First-principles data

According to HSEsol, ZrIBr (P2_1/m) (nonmagnetic calculation) has a calculated E_gap of 0.63 eV.

According to LAK, aragonite-type SrCO3(001) (4.2-Å-thick slab) has a CBM depth below vacuum of 0.93 eV.

According to r2SCAN+rVV10, ZnHfB2O6 (R-3) has a mean atomic volume of 9.7 Å^3/atom.

At the DFT (PBE) level, BeMnF4 (Cmcm) shows a maximum on-site magnetic moment of 4.11 μB, a saturation magnetisation μ_0M_s of 0.00 T and an energy gain of the FM state over the most stable alternative spin configuration of -6 meV per magnetic atom.

At the r2SCAN meta-GGA level, Rb2AgVSe4 (Fddd) shows an E_form of -1.03 eV/atom.

According to r2SCAN meta-GGA, Cr3InZn2O8 (C2) has a volumetric mass density of 5.79 g/cc, a ΔE vs. competing phases of 35 meV/atom and an E_coh of 4.87 eV/atom.

According to HSE06 hybrid DFT, HgO (I4/m) has a calculated E_gap of 2.03 eV. Experiment gives HgO (Pnma) a band gap of 2.19 eV (photoconductivity).

According to r2SCAN meta-GGA, ScGd2H3S3 (P-6m2) has a rigidity modulus of 71 GPa and a Young's modulus E of 171 GPa.

According to DFT (PBEsol), NbHfB2 (R-3m) has a lowest zone-centre optic mode frequency (negative when imaginary) of 187.1 cm-1, a basal-plane ρe-ph at 300 K of 8.049 μΩ cm, a 300 K lattice-scattering resistivity along c of 8.397 μΩ cm, an EPC constant λ of 0.311 and an electronic mean free path at T = 300 K of 12.87 nm.

According to PBE+D3(BJ), a 2D sheet of Pt2SSe3 (C2/m) (1L) has a cleaving energy of 0.66 J/m2.

According to vdW-DF3-opt2, LiGaS2 (P3121) has a calculated E_gap of 2.63 eV. Measurements on LiGaS2 (Pna21) find a band gap of 4.15 eV.

According to r2SCAN+rVV10, TiRbCl3 (P-6m2) has a maximum on-site magnetic moment of 0.71 μB, a saturation magnetisation μ_0M_s of 0.00 T and an energy gain of the FM state over the most stable alternative spin configuration of -5 meV per magnetic atom.